First-principles data

Formula, Method, Remark, Result
RuSb₂(110) on a SiGe(110) substrate, r²SCAN+rVV10 with HSE06 band edges, -, hole barrier from RuSb₂ into SiGe -0.438 eV; electron barrier from SiGe into RuSb₂ -0.925 eV
P63mc InN(10-10) on Fd-3m Ge(111), r²SCAN+rVV10 with HSE06 band edges, -, hole barrier from InN into Ge -1.20 eV; electron barrier from Ge into InN -1.18 eV
InSb(110) on a SrTiO₃(110) substrate, r²SCAN+rVV10 with HSE06 band edges, -, hole barrier from InSb into SrTiO₃ 2.43 eV; electron barrier from SrTiO₃ into InSb -0.816 eV
P4/nmm BiOF(001) on R-3m Bi2GeTe4(0001), r²SCAN+rVV10 with HSE06 band edges, -, hole barrier from BiOF into Bi₂GeTe₄ -2.18 eV
Cmm2 V2MoO8(010) on Pnma MoO3(100), r²SCAN+rVV10 with HSE06 band edges, -, hole barrier from V₂MoO₈ into MoO₃ 1.92 eV; electron barrier from MoO₃ into V₂MoO₈ 0.661 eV
MgGeO₃(110) on a Ga₂Te₅(121) substrate, r²SCAN+rVV10 with HSE06 band edges, -, hole barrier from MgGeO₃ into Ga₂Te₅ -2.91 eV; electron barrier from Ga₂Te₅ into MgGeO₃ 0.18 eV
"AlInP₂(112) [zincblende (110)] on a ZnGeAs₂(110) substrate, fit 2", r²SCAN+rVV10 with HSE06 band edges, not checked against measurements, hole barrier from AlInP₂ into ZnGeAs₂ -0.77 eV; electron barrier from ZnGeAs₂ into AlInP₂ 0.40 eV
Er₂O₂Se(0001) on a Sc₂Se₃(001) substrate, r²SCAN+rVV10 with HSE06 band edges, 4f levels left out, hole barrier from Er₂O₂Se into Sc₂Se₃ -0.28 eV; electron barrier from Sc₂Se₃ into Er₂O₂Se 1.45 eV
Sr₂SnS₄(010) on a ferroelectric orthorhombic HfO₂(110) substrate, r²SCAN+rVV10 with HSE06 band edges, -, hole barrier from Sr₂SnS₄ into HfO₂ 1.05 eV; electron barrier from HfO₂ into Sr₂SnS₄ -1.41 eV
AlN(112̄0) on a HfO₂(010) [Pbca] substrate, r²SCAN+rVV10 with HSE06 band edges, -, hole barrier from AlN into HfO₂ 0.94 eV; electron barrier from HfO₂ into AlN 0.58 eV
"BaHfN₂(001) on a GaAs(110) substrate, fit 2", r²SCAN+rVV10 with HSE06 band edges, -, hole barrier from BaHfN₂ into GaAs 0.798 eV; electron barrier from GaAs into BaHfN₂ 1.63 eV
orthorhombic BaTiO₃(010) on an InP(110) substrate, r²SCAN+rVV10 with HSE06 band edges, -, hole barrier from BaTiO₃ into InP -3.12 eV; electron barrier from InP into BaTiO₃ -0.99 eV